First-principles data

1. In7Zn5 [Pmm2]: PET-MAD-S 1.6 (machine-learned potential) unit cell volume (12 atoms) 256.8 Å³, volume per atom 21.40 Å³
2. C24H24MnN2O8 [P-1]: r2SCAN+rVV10 volume of the unit cell 512.1 Å³, number of formula units Z 1, volume per atom 8.680 Å³
3. GaN: GGA-PBEsol cell volume 45.50 Å³, number of atoms in the cell 4, volume per atom 11.37 Å³
4. WPdP$_{8}$ [P2/c, no. 13]: r²SCAN volume of the unit cell (Z = 2) 338.0 Å³, volume per atom 16.90 Å³
5. Ag$_{2}$HgI$_{4}$ [I-42m, no. 121]: BEEF-vdW conventional cell volume (Z = 2) 586.6 Å³
6. CuInSnSe4 [I-4]: PET-OMat-S (machine-learned potential) conventional cell volume 391.3 Å³, number of atoms in the cell 14
7. WRuCu$_{2}$ [P4/mmm, no. 123]: MACE-MPA-0 (machine-learned potential) unit cell volume 53.94 Å³, number of formula units Z 1
8. NbC [P-6m2, no. 187]: LDA conventional cell volume 22.36 Å³, number of atoms in the cell 2
9. KCoGeO$_{4}$ [Pna2$_{1}$, no. 33]: PBE+U cell volume V 460.3 Å³, number of formula units Z 4
10. Zr$_{5}$Au$_{3}$ [P4/mmm, no. 123]: r²SCAN conventional cell volume (8 atoms) 166.2 Å³
11. Al$_{4}$Sb$_{3}$As [Pm-3m, no. 221]: GGA-PBEsol cell volume V 175.1 Å³, number of formula units Z 1
12. CaTlInCl$_{4}$ [Cm, no. 8]: r2SCAN+rVV10+SOC cell volume V 406.3 Å³, number of formula units Z 2
13. MgZn$_{2}$S$_{3}$ [Cc, no. 9]: LDA unit-cell volume (24 atoms) 473.0 Å³
14. Y3AuN [Pm-3m]: r²SCAN unit cell volume 106.6 Å³, number of atoms in the cell 5, volume per atom 21.33 Å³
15. Bi$_{2}$Ga$_{2}$Te$_{5}$ [P-3m1, no. 164]: LDA volume of the conventional unit cell (9 atoms) 257.3 Å³, volume per atom 28.59 Å³
16. KVCl$_{3}$ [P6$_{3}$/mmc, no. 194]: r²SCAN volume of the conventional unit cell 248.4 Å³, number of formula units Z 2
17. delafossite PrCuO$_{2}$: r²SCAN volume of the unit cell (hexagonal axes, 12 atoms) 212.3 Å³
18. ScP$_{2}$S$_{4}$Br [P4/mmm, no. 123]: PET-MAD-S 1.6 (machine-learned potential) unit-cell volume 189.9 Å³, number of atoms in the cell 8, volume per atom 23.74 Å³
19. LiMg2SbP [Cmcm]: rev-vdW-DF2 cell volume V (20 atoms) 453.2 Å³, volume per atom 22.66 Å³
20. Mg$_{2}$TiGeSe$_{6}$ [R3, no. 146]: PET-OMAD-S (machine-learned potential) conventional cell volume (hexagonal axes) 661.5 Å³, number of atoms in the cell 30, volume per atom 22.05 Å³
21. Hf$_{4}$CN$_{3}$ [Pm-3m, no. 221]: PET-OMat-S (machine-learned potential) cell volume V (8 atoms) 95.05 Å³
22. Ca3GaO [Pm-3m]: GGA-PBEsol unit cell volume (5 atoms) 106.7 Å³
23. SnReSe2Te2 [Pm]: r2SCAN+rVV10 cell volume 154.6 Å³, number of atoms in the cell 6
24. TlCuBr2 [I-42d]: r2SCAN+rVV10 cell volume 427.8 Å³, number of formula units Z 4